First-principles data

compound; space group; theory; remark; result
orthorhombic LuIrGe; Pnma, No. 62; r2SCAN meta-GGA; -; net moment per formula unit 0.00 μB
YInSe2; R-3m; r2SCAN meta-GGA; -; total magnetic moment per formula unit 0.00 μB
orthorhombic Cr4C3O; Cmmm, No. 65; HSEsol; another spin order may be lower; magnetic moment 9.82 μB/formula unit
LiBeAs; P4/nmm; r²SCAN+rVV10; -; net moment 0.00 μB/formula unit
tetragonal NaCuO; I4/mmm, No. 139; r2SCAN meta-GGA; -; magnetic moment 0.00 μB per formula unit
orthorhombic Ba2TaSbP2; Pnma, No. 62; r²SCAN+rVV10; -; magnetic moment 0.00 μB/formula unit
orthorhombic K2PtO2; Immm, No. 71; DFT (PBE); -; magnetic moment 0.00 μB/formula unit
CaSc8SiS10; P1; r2SCAN meta-GGA; -; total magnetization 0.00 μB per formula unit
orthorhombic Th2S3; Pnma, No. 62; vdW-DF2; -; net moment 0.00 μB/formula unit
In5Te6Cl3; Pm; r²SCAN+rVV10; -; net magnetic moment 0.00 μB per formula unit
trigonal RbK2ScV2O8; P-3m1, No. 164; r2SCAN meta-GGA; -; magnetic moment 0.00 μB/formula unit
trigonal BaHgGe2O6; P-31m, No. 162; r2SCAN meta-GGA; -; total magnetization 0.00 μB per formula unit
trigonal Cs2LiInF6; P-3m1, No. 164; r2SCAN meta-GGA; -; net magnetic moment 0.00 μB per formula unit
MnHfO3; R-3; r2SCAN meta-GGA; -; total magnetic moment per formula unit 0.00 μB
orthorhombic Sc3CuAl; Cmcm, No. 63; r2SCAN meta-GGA; -; total magnetic moment per formula unit 1.49 μB
cubic ScNi3; Pm-3m, No. 221; DFT (PBEsol); -; magnetic moment per formula unit 0.51 μB
cubic GdAlF6; Fm-3m, No. 225; HSE06 hybrid DFT; -; total magnetic moment per formula unit 7.00 μB
orthorhombic La3BN4; Cmc21, No. 36; r2SCAN meta-GGA; -; total magnetic moment per formula unit 0.00 μB
Ba2EuCaMg2; I4/mmm; r2SCAN meta-GGA; not the ground state; magnetic moment 7.73 μB/formula unit
La2NBrCl2; C2/m; r2SCAN meta-GGA; -; total magnetic moment 0.00 μB per formula unit
tetragonal SrYPd2Bi3; P4/nmm, No. 129; r2SCAN meta-GGA; -; net moment per formula unit 0.00 μB
tetragonal ZrSiTe; P4/nmm, No. 129; r²SCAN+D4; -; total spin moment 0.00 μB per formula unit
cubic MgO; Pm-3m, No. 221; r²SCAN+rVV10; -; magnetic moment per formula unit 0.00 μB
orthorhombic RuFe; Cmmm, No. 65; r2SCAN meta-GGA; another spin order may be lower; magnetic moment 4.01 μB/formula unit